r²SCAN gives Ca2NiIrSn4 in Amm2 a distance to the convex hull of 11 meV atom⁻¹, a cohesive energy per atom of 4.17 eV per atom, a total density of states (TDOS) at EF of 0.37 per eV per atom, a bare Sommerfeld coefficient of 7.04 mJ/(mol K²), a density ρ of 7.63 g/cm³ and a formation energy E_f calculated with spin–orbit coupling (SOC) of -0.539 eV per atom.

r²SCAN predicts that carbon nitride imide (C2HN3) has a heat capacity at constant volume (50 K) of 0.6 J/(mol K), a heat capacity at constant volume (100 K) of 4.2 J/(mol K), a heat capacity at constant volume (200 K) of 24.0 J/(mol K), a heat capacity at constant volume (298 K) of 48.0 J/(mol K), a heat capacity at constant volume (600 K) of 98.4 J/(mol K) and a heat capacity at constant volume (1000 K) of 124.2 J/(mol K).

r²SCAN predicts that SrZn2Ga2 in I4/mmm has a distance to the convex hull of 38 meV atom⁻¹, a cohesive energy per atom of 2.46 eV per atom, a total density of states (TDOS) at EF of 0.35 per eV per atom, a bare Sommerfeld coefficient of 4.20 mJ/(mol K²) and a density ρ of 5.89 g/cm³.

r²SCAN+rVV10 predicts that Ca2MgAs2 in Cmc2_1 has a heat capacity at constant volume (50 K) of 32.0 J/(mol K), a heat capacity at constant volume (100 K) of 76.5 J/(mol K), a heat capacity at constant volume (200 K) of 108.0 J/(mol K), a heat capacity at constant volume (298 K) of 116.5 J/(mol K), a heat capacity at constant volume (600 K) of 122.5 J/(mol K) and a heat capacity at constant volume (1000 K) of 124.0 J/(mol K).